Within r2SCAN, from the optical spectrum, Sc₂NiPd (space group Fm-3m) is found to have a free-carrier plasma frequency ω_p of 6.53 eV. PtAlSi (space group Pnma) (wavelength: 633, thickness: 10) was studied in PBE, from the optical spectrum, where its free-carrier plasma frequency ω_p equals 6.08 eV.